First-principles data

r²SCAN+U predicts that Sr₂FeUO₆ (P2₁/c) has an isochoric heat capacity C_V at T = 50 K of 43 J/(mol K), an isochoric heat capacity C_V at T = 100 K of 106 J/(mol K), an isochoric heat capacity C_V at T = 200 K of 179 J/(mol K), an isochoric heat capacity C_V at T = 298 K of 210 J/(mol K), an isochoric heat capacity C_V at T = 600 K of 238 J/(mol K) and an isochoric heat capacity C_V at T = 1000 K of 245 J/(mol K).
r²SCAN+U predicts that Ni(VO)₂(PO₄)₂ (P2₁/c) has a phonon entropy S_ph(50 K) of 9 J/(mol K), a phonon entropy S_ph(100 K) of 46 J/(mol K), a phonon entropy S_ph(200 K) of 141 J/(mol K), a phonon entropy S_ph(298 K) of 228 J/(mol K), a phonon entropy S_ph(600 K) of 430 J/(mol K) and a phonon entropy S_ph(1000 K) of 604 J/(mol K).
r2SCAN predicts that GaP3O9 (P21/c) has an isochoric heat capacity C_V at T = 50 K of 26 J/(mol K), an isochoric heat capacity C_V at T = 100 K of 73 J/(mol K), an isochoric heat capacity C_V at T = 200 K of 150 J/(mol K), an isochoric heat capacity C_V at T = 298 K of 198 J/(mol K), an isochoric heat capacity C_V at T = 600 K of 272 J/(mol K) and an isochoric heat capacity C_V at T = 1000 K of 302 J/(mol K).
PBEsol+DMFT predicts that the (10-11) surface of Co2Cu2Al (R-3m) (8.8 Å film) has a γ_el of 34.830 mJ/(mol K²).
r²SCAN+U predicts that NiSiF₆ (R3̄) has an isochoric heat capacity C_V at T = 50 K of 18.4 J/(mol K), an isochoric heat capacity C_V at T = 100 K of 56.8 J/(mol K), an isochoric heat capacity C_V at T = 200 K of 115.2 J/(mol K), an isochoric heat capacity C_V at T = 298 K of 148.0 J/(mol K), an isochoric heat capacity C_V at T = 600 K of 183.2 J/(mol K) and an isochoric heat capacity C_V at T = 1000 K of 193.6 J/(mol K).
r2SCAN predicts that Mg4Ag5Ga2 (C2/m) has an energy above the ground-state hull of 46 meV/atom, an atomisation energy per atom of 2.56 eV per atom, a D(E_F) of 0.25 per eV per atom, an unenhanced Sommerfeld coefficient γ of 6.5 mJ/(mol K²) and a mass density of 6.57 g/cm3.
PET-OMAD-S (machine-learned potential) gives InAlPSb (P222₁) a softest optical mode frequency at q = 0 (negative if unstable) of 43.33 cm⁻¹, a mean coefficient of linear thermal expansion at T = 300 K of 4.021 ppm/K, a Grüneisen parameter at 300 K of 0.492, a constant-pressure heat capacity (Cp) at 300 K of 91.28 J/(mol K) and a standard entropy at 298.15 K of 134.36 J/(mol K).
r²SCAN+rVV10 gives LaMgBi₂ (P4/mmm) an energy above the ground-state hull of 145 meV/atom, an atomisation energy per atom of 3.44 eV per atom, a D(E_F) of 0.52 per eV per atom, an unenhanced Sommerfeld coefficient γ of 4.88 mJ/(mol K²), a mass density of 8.27 g/cm3 and a DFT+SOC formation energy of -0.648 eV per atom.
r2SCAN predicts that CrMn₂B₄ (Immm) has an energy above the ground-state hull of 2 meV/atom, an atomisation energy per atom of 5.38 eV per atom, a D(E_F) of 0.37 per eV per atom, an unenhanced Sommerfeld coefficient γ of 6.16 mJ/(mol K²) and a mass density of 6.01 g/cm3.
PBEsol+DMFT predicts that Co3Zn (P-6m2) has a γ_el of 52.04 mJ/(mol K²).
r2SCAN predicts that UIrPt4 (F-43m) has an energy above the ground-state hull of 207 meV/atom, an atomisation energy per atom of 6.28 eV per atom, a D(E_F) of 0.88 per eV per atom, an unenhanced Sommerfeld coefficient γ of 12.48 mJ/(mol K²), a mass density of 19.51 g/cm3 and a DFT+SOC formation energy of -0.417 eV per atom. Experiment gives it a Sommerfeld coefficient of 45 mJ/(mol K²) (AuBe5 type, low-temperature C/T, below 2 K or extrapolated to 0 K).
PBEsol+DMFT predicts that Cu₂RhCo₄Ni (P4/mmm) (lattice fixed to that of Ir₂RhCo₄Ni) has a γ_el of 166.72 mJ/(mol K²).
r2SCAN gives BaSr₂Mg₃ (P4/mmm) an energy above the ground-state hull of 41 meV/atom, an atomisation energy per atom of 1.84 eV per atom, a D(E_F) of 0.82 per eV per atom, an unenhanced Sommerfeld coefficient γ of 11.58 mJ/(mol K²) and a mass density of 2.77 g/cm3.
r2SCAN gives TcAl₁₂ (Im3̄) an energy above the ground-state hull of 0.0 meV/atom, an atomisation energy per atom of 3.97 eV per atom, a D(E_F) of 0.21 per eV per atom, an unenhanced Sommerfeld coefficient γ of 6.5 mJ/(mol K²) and a mass density of 3.35 g/cm3.
r2SCAN predicts that Mg₃Rh₄Ge (R3̄m) has an energy above the ground-state hull of 0.0 meV/atom, an atomisation energy per atom of 4.47 eV per atom, a D(E_F) of 0.29 per eV per atom, an unenhanced Sommerfeld coefficient γ of 5.52 mJ/(mol K²) and a mass density of 8.12 g/cm3.
r2SCAN predicts that Ta₆MnIn (Pm3̄) has an energy above the ground-state hull of 67 meV/atom, an atomisation energy per atom of 6.64 eV per atom, a D(E_F) of 0.62 per eV per atom, an unenhanced Sommerfeld coefficient γ of 11.60 mJ/(mol K²), a mass density of 14.63 g/cm3 and a DFT+SOC formation energy of 0.027 eV per atom.
r2SCAN gives FeIr3Al2 (P4/mmm) an energy above the ground-state hull of 15 meV/atom, an atomisation energy per atom of 6.29 eV per atom, a D(E_F) of 0.22 per eV per atom, an unenhanced Sommerfeld coefficient γ of 3.18 mJ/(mol K²), a mass density of 14.11 g/cm3 and a DFT+SOC formation energy of -0.729 eV per atom.
r2SCAN gives CaMnOsP₂ (I4̄m2) an energy above the ground-state hull of 88 meV/atom, an atomisation energy per atom of 4.82 eV per atom, a D(E_F) of 0.41 per eV per atom, an unenhanced Sommerfeld coefficient γ of 4.80 mJ/(mol K²), a mass density of 7.32 g/cm3 and a DFT+SOC formation energy of -0.766 eV per atom.
r2SCAN gives La₂AuZn₃Ge₄ (P4̄m2) an energy above the ground-state hull of 24 meV/atom, an atomisation energy per atom of 3.68 eV per atom, a D(E_F) of 0.19 per eV per atom, an unenhanced Sommerfeld coefficient γ of 4.4 mJ/(mol K²), a mass density of 7.96 g/cm3 and a DFT+SOC formation energy of -0.564 eV per atom.
r2SCAN gives Pd₈Au₂As (P4/mmm) an energy above the ground-state hull of 0.0 meV/atom, an atomisation energy per atom of 4.05 eV per atom, a D(E_F) of 0.65 per eV per atom, an unenhanced Sommerfeld coefficient γ of 16.9 mJ/(mol K²), a mass density of 12.62 g/cm3 and a DFT+SOC formation energy of -0.193 eV per atom.
r2SCAN gives Au₂AgGe (P4/mmm) an energy above the ground-state hull of 128 meV/atom, an atomisation energy per atom of 3.32 eV per atom, a D(E_F) of 0.29 per eV per atom, an unenhanced Sommerfeld coefficient γ of 2.72 mJ/(mol K²), a mass density of 13.43 g/cm3 and a DFT+SOC formation energy of 0.081 eV per atom.
r2SCAN gives SrCdAsH (P6₃mc) a phonon entropy S_ph(50 K) of 18.0 J/(mol K), a phonon entropy S_ph(100 K) of 50.4 J/(mol K), a phonon entropy S_ph(200 K) of 96.4 J/(mol K), a phonon entropy S_ph(298 K) of 127.2 J/(mol K), a phonon entropy S_ph(600 K) of 188.0 J/(mol K) and a phonon entropy S_ph(1000 K) of 236.4 J/(mol K).
r²SCAN+rVV10 predicts that amorphous SnO₂-ZnO-In₂O₃ (42.8 mol% ZnO and 7 mol% In₂O₃, balance SnO₂) (remark: a learned potential made the glass) has a phonon entropy S_ph (T = 300 K) of 2.57 k_B per atom and a ZPVE of 63.8 meV/atom.
PBEsol+DMFT predicts that ZrRuCoGe (P4̄3m) has a γ_el of 15.328 mJ/(mol K²).